PET-OMat-S (machine-learned potential) run on Zr4C3P (space group R-3m) finished: unit cell volume (hexagonal axes, 24 atoms) = 344.8 Å³
r²SCAN run on wurtzite MgS finished: unit cell volume = 90.30 Å³, number of formula units Z = 2, volume per atom = 22.58 Å³
SevenNet-0 (machine-learned potential) run on Cd4As2S (space group P3m1) finished: unit cell volume (7 atoms) = 214.7 Å³
GGA-PBEsol run on GaAs (space group P63/mmc) finished: unit cell volume = 75.34 Å³, number of formula units Z = 2
r²SCAN-L run on La3AlS (space group Pm-3m) finished: unit cell volume (Z = 1) = 163.6 Å³
r²SCAN run on Rb2La2SSe3 (space group P3m1) finished: unit cell volume = 267.4 Å³, number of atoms in the cell = 8
r²SCAN run on MgPdCu (space group Pnma) finished: unit cell volume = 174.4 Å³, number of atoms in the cell = 12, volume per atom = 14.53 Å³
r²SCAN run on Li4PdO4 (space group Pc) finished: unit cell volume = 159.8 Å³, number of formula units Z = 2
r²SCAN+rVV10 run on K2AgSbCl6 (space group P-1) finished: unit cell volume = 278.1 Å³, number of formula units Z = 1
r²SCAN+D3(BJ) run on rhombohedral MoS2 finished: unit cell volume (hexagonal axes) = 160.3 Å³, number of formula units Z = 3
MACE-MPA-0 (machine-learned potential) run on TiNbRh6In4 (space group I4/mmm) (remark: doubtful: it relaxed to a cell whose proportions differ from the given one's by over 8%) finished: unit cell volume = 398.6 Å³, number of formula units Z = 2
DFT-LDA run on Sb2Se2Te (space group R-3m) finished: unit cell volume (hexagonal axes) = 409.5 Å³, number of atoms in the cell = 15
rVV10 run on Fe2Ga2S5 (space group P-3m1) (remark: not the ground state) finished: unit cell volume = 173.6 Å³, number of formula units Z = 1
PET-OMAD-S (machine-learned potential) run on BaCaHg2As2 (space group P-3m1) finished: unit cell volume (6 atoms) = 157.5 Å³, volume per atom = 26.25 Å³
GFN1-xTB (tight binding) run on In2AlP3 (space group P1) finished: unit cell volume = 294.9 Å³, number of formula units Z = 2, volume per atom = 24.58 Å³
MACE-MPA-0 (machine-learned potential) run on Ca2HfO4 (space group Pbam) finished: unit cell volume = 188.2 Å³, number of formula units Z = 2, volume per atom = 13.44 Å³
r²SCAN run on Ir2Cu (space group P-6m2) finished: unit cell volume (Z = 2) = 81.18 Å³
GGA-PBEsol run on SrLaCu2Ga12 (space group I4/mmm) finished: unit cell volume = 588.5 Å³, number of atoms in the cell = 32
r²SCAN run on RaCuBS3 (space group C2/m) finished: unit cell volume (24 atoms) = 575.5 Å³
r²SCAN run on TaTiWMo (space group F-43m) finished: unit cell volume = 261.4 Å³, number of formula units Z = 4
PET-OMat-S (machine-learned potential) run on CrSi (space group P4/nmm) finished: unit cell volume (Z = 2) = 47.18 Å³, volume per atom = 11.79 Å³
r²SCAN run on LiBO2 (space group Pca21) finished: unit cell volume (16 atoms) = 140.6 Å³
PET-OMat-S (machine-learned potential) run on LaAl2N3 (space group P-3m1) finished: unit cell volume = 68.30 Å³, number of formula units Z = 1
r²SCAN run on NiS (space group F-43m) finished: unit cell volume (Z = 4) = 125.2 Å³
HSE run on BaSrCa2O2Te2 (space group P3m1) finished: unit cell volume = 236.5 Å³, number of atoms in the cell = 8, volume per atom = 29.56 Å³
r²SCAN+D4 run on LiMgVO4 (space group Cmcm) finished: unit cell volume (28 atoms) = 296.8 Å³
r²SCAN run on AgIn3As2S2 (space group P-4m2) finished: unit cell volume (Z = 1) = 212.1 Å³
rev-vdW-DF2 run on Pd2NCl (space group P-6m2) finished: unit cell volume = 214.6 Å³, number of formula units Z = 3, volume per atom = 17.88 Å³
GGA-PBEsol run on ScTaAlAs (space group Pm) finished: unit cell volume = 137.0 Å³, number of formula units Z = 2, volume per atom = 17.13 Å³
r²SCAN run on K2Cd(SeO3)2 (space group R-3m) finished: unit cell volume (hexagonal axes, Z = 3) = 532.0 Å³
r²SCAN run on Sr4Ga6O12S (space group I-43m) finished: unit cell volume (Z = 2) = 860.8 Å³
GGA-PBEsol run on SnCSi6 (space group R3m) finished: unit cell volume (hexagonal axes) = 446.5 Å³, number of formula units Z = 3